According to r²SCAN, Ti4AuC3 in P6_3/mmc has a Drude plasma energy ħΩ_p of 3.15 eV, a root mean square (RMS) electron velocity on the Fermi surface of 3.32 ×10⁵ m/s, a λ × ρ0 of 18.0 ×10⁻¹⁶ Ω m², a minimum plasma energy ħω_p of 3.04 eV, a maximum plasma energy ħω_p of 3.36 eV and a ρλ product along the best axis of 16.2 ×10⁻¹⁶ Ω m².